compound & symmetry & system & method & calculated HOMO-LUMO energy gap ΔEHL [eV] \\
\hline
Bi5SbSe2Te7 & P1, #1 & Br_Se defect (next to 6 Bi), sublattice concentration 1/4 & SCAN+rVV10 & 0.000 \\
Pb2CdSTe2 & P-3m1, #164 & Te_Cd^{0} defect, simulation box of 24 atoms & TPSS & 0.000 \\